[r²SCAN+rVV10] Ca₆SiN₂ [C2/m, #12]: ⟨V_Bader⟩(Ca) = 17.6 Å³, ⟨V_Bader⟩(Si) = 62.0 Å³, ⟨V_Bader⟩(N) = 24.7 Å³
[r2SCAN] Ba₂IrPtSe₆ [Fm3̄m, #225] (remark: doubtful): density of states N(E) averaged over approximately E_F ± 0.2 eV = 1.119 states/eV per atom
[r2SCAN] RbTl2MgF5 [Immm]: V_zz at the Rb nucleus = 4.48 ×10²¹ V/m², asymmetry parameter η of the Rb EFG tensor = 0.13, size of the Rb NMR quadrupolar coupling C_Q = 14.4 MHz, frequency of the uppermost Rb NQR line = 7.24 MHz, V_zz at the Tl nucleus = 5.63 ×10²¹ V/m², asymmetry parameter η of the Tl EFG tensor = 0.86
[r²SCAN+rVV10] SiS [Cmc21]: electron effective mass m* (in-plane) = 0.22 m_e, electron effective mass for density of states calculations = 0.57 m_e, effective density of states in the conduction band at 300 K = 1.1e+19 per cm³, E_CB2 − E_CB1 = 1.71 eV, hole mass = 0.46 m_e, in-plane effective mass of holes = 0.36 m_e
[HSE06 with spin–orbit coupling] ScPSe₄ [P1̄, #2], holes in the valence band: peak relaxation-time-normalized power factor at 300 K = 12 ×10¹⁰ W/(m K² s), peak relaxation-time-normalized power factor at 600 K = 21 ×10¹⁰ W/(m K² s), peak relaxation-time-normalized power factor at 900 K = 27 ×10¹⁰ W/(m K² s)
[r2SCAN] IrPtIn₂ [P4/mmm, #123]: V_zz at the In nucleus = -3.44 ×10²¹ V/m², asymmetry parameter η of the In EFG tensor = 0.00, size of the In NMR quadrupolar coupling C_Q = 64.2 MHz, frequency of the uppermost In NQR line = 10.7 MHz
[PBEsol0] LaScIn2O6 [R-3]: calculated band gap E_g = 5.03 eV
[r²SCAN+rVV10 shifted to the HSE06 gap] CsNbS₆ [Cc, #9]: calculated optical absorption onset relative to E_g = 0.08 eV, absorption threshold for vertical transitions at α = 10 μm⁻¹ = 2.96 eV, α_direct at λ = 589 nm = 0.00 per μm, maximum theoretical PV efficiency for a 0.5-micrometer-thick absorber (direct absorption only) = 7.6 %
[r2SCAN] V6Mo5Sb [Immm]: atomic volume = 14.7 Å3/atom
[PBEsol] Hg₄Zn₂S₃Se₃ [P3m1, #156], -1.5% equibiaxial strain in (0001): atomic volume = 24.4 Å3/atom
[r2SCAN] LiLaZn₂Ge₂ [P3̄m1, #164]: ρλ along the worst axis = 72.8 ×10⁻¹⁶ Ω m²
[G₀W₀@r²SCAN] ScAl₇N₈ [Cm, #8]: calculated G₀W₀ quasiparticle band gap = 5.98 eV
[HSE06] Ca₃SiF₂ [Cmcm, #63]: atomic volume = 21.6 Å3/atom
[r2SCAN] CaCu₄Ga [P6̄m2, #187]: density of states at the Fermi level = 0.34 per eV per atom
[r²SCAN+rVV10] Rb₂Pt₃S₄ [Fmmm, #69], at a temperature of 300 K: median free path ℓ of the phonons that carry heat = 12 nm, median heat-carrier speed = 1.5 km s⁻¹, median lifetime of heat-carrying phonons = 8.3 ps
[HSE06] arsenopyrite-type RhSb₂, interstitial H: charge-state transition level (1+/0) referenced to the VBM = 0.12 eV, charge-state transition level (1+/0) under the CBM = 0.00 eV
[r²SCAN+rVV10 shifted to the HSE06 gap] La₃YSe₆ [R3̄, #148]: n_o(589 nm) = 2.61, refractive index n_c at 589 nm = 2.56
[r²SCAN+rVV10 with HSE06 band edges] c-BN(100)/lanthanum fluorosulfide (001) interface: VBM of BN relative to LaSF = 0.67 eV, CBM of BN relative to LaSF = 4.11 eV
[r2SCAN] LiMg₂TcN₄ [Pmn2₁, #31]: m_e* along a = 1.3 m_e, conduction-band effective mass along c = 1.9 m_e, electron effective mass along the b axis = 4.5 m_e
[r2SCAN] LaMg₇Al₅ [Imm2, #44]: interband ε_2 at 0.5 eV = 127, interband ε_2 at 0.75 eV = 90, interband ε_2 at 1 eV = 59, interband ε_2 at 1.25 eV = 48, interband ε_2 at 1.5 eV = 42, interband ε_2 at 2 eV = 23
[HSE06+D3] B₆P [R3̄m, #166]: calculated band gap E_g = 3.29 eV [experimental value: band gap = 3.4 eV (rhombohedral, 298 K, indirect)]
[r2SCAN] Zr₂TiPd₄As₄ [Pm, #6]: density of states at the Fermi level = 0.15 per eV per atom
[r²SCAN+U] MgVF₆ [P1̄, #2]: average electron effective mass = 21.00 m_e
[r²SCAN+rVV10] Y₆Te₃Se₂ [R3̄m, #166]: rigidity modulus = 34.0 GPa, modulus of elasticity = 87.4 GPa, Poisson's coefficient ν = 0.29, crystallographic density D_x = 5.82 g/cc, bulk modulus B = 67.7 GPa, universal anisotropy index (5G_V/G_R + K_V/K_R − 6) = 2.0
[MACE-MPA-0 (machine-learned potential)] Pb₂Zn₂Se₃Te [C2, #5]: lowest q = 0 optical phonon frequency ν_opt (minus sign if imaginary) = 24.33 cm^-1
[r²SCAN+D3(BJ)-ATM] HfZrSn₂O₈ [Immm, #71]: atomic volume = 12.4 Å3/atom
[r2SCAN] Li₂PbMg₃O₆ [C2/m, #12]: band gap pressure coefficient = 41.9 meV/GPa, calculated derivative of the band gap with respect to ln V = -5.41 eV, calculated direct-gap volume deformation potential a_V = -5.86 eV, bulk modulus B = 129 GPa
[SevenNet-l3i5 (machine-learned potential)] gamma′-Ni₃Al, +1.2% equibiaxial strain in (110): lowest q = 0 optical phonon frequency ν_opt (minus sign if imaginary) = 181.7 cm^-1
[HSE06] a-YO (atomic ratio Y:O = 40:60), interstitial Al, site-to-site average (remark: this method failed its lab check; a learned potential made the glass): effective electron–electron correlation energy U (charge state +2) = -0.89 eV
[HSE06] Cr₃WMo₂C₆ [P3m1, #156], neutral Mo vacancy defect (site 1 of 2), pure-element reservoirs, 48-atom supercell (remark: doubtful: it includes the strain energy of another functional's geometry): formation enthalpy = 6.40 eV
[r²SCAN+U+rVV10 shifted to the HSE06 gap] KCoRhCl₆ [C2, #5]: long-wavelength index of refraction = 1.87, high-frequency dielectric constant = 3.49, refractive index n (λ = 589 nm) = 1.93, birefringence Δn at long wavelengths = 0.060, birefringence at 589 nm = 0.077, V_d = 20
[r2SCAN] Sc₄Ga₃ [R3̄, #148]: V_zz at the Ga nucleus = 3.49 ×10²¹ V/m², asymmetry parameter η of the Ga EFG tensor = 0.80, size of the Ga NMR quadrupolar coupling C_Q = 14.4 MHz, frequency of the uppermost Ga NQR line = 7.94 MHz